Calculations on a S-for-N substitution (S_N) in wurtzite-derived Mg2PN3 (Wyckoff position 8b at (0.14, 0.2, 0.55), most favourable chemical potential limit for the defect) with r²SCAN with HSE06 band edges yield a ΔE_f(q = +1) with the Fermi energy at the VBM of 0.43 eV, a ΔE_f(q = 0) with the Fermi energy at the VBM of 4.22 eV and a ΔE_f(q = -1) with the Fermi energy at the VBM of 7.19 eV.
Calculations on intermetallic Rh5PtAl6 [No. 65] with HSE06 yield an atomic volume of 13.3 Å³ per atom.